We ran r2SCAN+U on monoclinic SrGaMoO5 (No. 15) and found that its cell volume V (32 atoms) is 431.7 Å³ and its volume per atom is 13.49 Å³.
When cubic Mg4ScAg3 (No. 229) is calculated with DFT (PBEsol), the volume of the unit cell (16 atoms) is 304.8 Å³.
We ran DFT (r2SCAN) on orthorhombic Li2CrN2 (No. 72) and found that its conventional cell volume (20 atoms) is 205.2 Å³.
We ran hybrid DFT (HSE06) on cubic TiPdPtGa (No. 216) and found that its unit cell volume (Z = 4) is 240.4 Å³ and its volume per atom is 15.03 Å³.
We ran r2SCAN+D3(BJ) on high-pressure δ-vanadium pentoxide and found that its unit cell volume (28 atoms) is 282.2 Å³.
When AlSe (P63mc) is calculated with BLYP+D3(BJ), the unit-cell volume (Z = 8) is 393.9 Å³.
When triclinic RbLiH2Br3Cl (No. 1) is calculated with PET-MAD-S 1.6 (machine-learned potential), the cell volume V is 212.1 Å³, the number of atoms in the cell is 8 and the volume per atom is 26.51 Å³.
When monoclinic MnFeF4 (No. 12) is calculated with r2SCAN+U, the cell volume V is 300.5 Å³ and the number of formula units Z is 4.
When tetragonal MgK2SiSe4 (No. 121) is calculated with CAM-B3LYP, the conventional cell volume is 505.4 Å³ and the number of formula units Z is 2.
We ran DFT (r2SCAN) on rhombohedral calcium hafnate (No. 148) and found that its conventional cell volume (hexagonal axes) is 404.8 Å³ and its number of formula units Z is 6.
We ran DFT (r2SCAN) on trigonal Co2RuAl3 (No. 164) and found that its unit cell volume is 71.88 Å³ and its number of formula units Z is 1.
When tetragonal Ag2Ba3O5Br (No. 123) is calculated with r2SCAN+rVV10, the cell volume is 211.4 Å³ and the number of atoms in the cell is 11.
When L12 TiPd3 is calculated with DFT (PBEsol), the cell volume V (Z = 1) is 57.84 Å³ and the volume per atom is 14.46 Å³.
We ran DFT (r2SCAN) on orthorhombic VMnC (No. 31) and found that its unit cell volume is 61.92 Å³ and its number of atoms in the cell is 6.
When YGa2 (P6/mmm) is calculated with LAK, the volume of the conventional unit cell (Z = 1) is 64.74 Å³ and the volume per atom is 21.58 Å³.
When trigonal As2CrO6 (No. 162) is calculated with PW91 (remark: doubtful), the volume of the unit cell is 93.63 Å³ and the number of formula units Z is 1.
When monoclinic SrCa3 (No. 12) is calculated with DFT (r2SCAN), the cell volume is 370.6 Å³ and the number of formula units Z is 2.
When orthorhombic ZrMoSi (No. 69) is calculated with r2SCAN+SOC, the unit-cell volume is 392.6 Å³ and the number of atoms in the cell is 24.
When rhombohedral C8H2Ni2O6 (No. 160) is calculated with r2SCAN+rVV10, the unit cell volume (hexagonal axes) is 3854 Å³ and the number of atoms in the cell is 162.
When Gd3NSe3 (Pnma) is calculated with DFT (r2SCAN), the cell volume V is 669.5 Å³ and the number of atoms in the cell is 28.
We ran DFT (PBE) on sulvanite-type copper vanadium selenide and found that its conventional cell volume is 170.8 Å³ and its number of formula units Z is 1.
When orthorhombic PbCdSn2Se4 (No. 47) is calculated with AM05, the conventional cell volume (8 atoms) is 208.1 Å³.
When HfZrSnSe6 (P312) is calculated with PET-OMat-S+D3(BJ) (machine-learned potential), the unit-cell volume (Z = 1) is 224.8 Å³.
When monoclinic Sr2TmTaO6 (No. 14) is calculated with DFT (r2SCAN), the unit cell volume is 276.4 Å³ and the number of formula units Z is 2.
When Pb2Sn2CdTe5 (P3m1) is calculated with r2SCAN+SOC, the conventional cell volume is 347.1 Å³ and the number of formula units Z is 1.
When La2PdZnAs2O2 (P-4m2) is calculated with DFT (r2SCAN), the volume of the unit cell is 150.2 Å³ and the number of atoms in the cell is 8.
When trigonal WTi2S2Se4 (No. 156) is calculated with rev-vdW-DF2, the unit cell volume is 190.3 Å³ and the number of atoms in the cell is 9.
When Cd2I3Cl (R-3m) is calculated with SevenNet-l3i5+D3(BJ) (machine-learned potential), the conventional cell volume (hexagonal axes) is 1210 Å³, the number of formula units Z is 6 and the volume per atom is 33.60 Å³.
We ran Stillinger-Weber (force field) on zinc-blende ZnSe (F-43m) and found that its unit-cell volume is 182.2 Å³ and its number of atoms in the cell is 8.
We ran DFT (PBEsol) on monoclinic Zn8SnGe3O16 (No. 8) and found that its unit-cell volume is 605.7 Å³, its number of formula units Z is 2 and its volume per atom is 10.82 Å³.
We ran DFT (r2SCAN) on AgCdInS3 (Cm) and found that its unit cell volume (Z = 2) is 299.0 Å³.
We ran MACE-MPA-0 (machine-learned potential) on full-Heusler TaFe2Ga and found that its unit cell volume is 211.1 Å³, its number of atoms in the cell is 16 and its volume per atom is 13.19 Å³.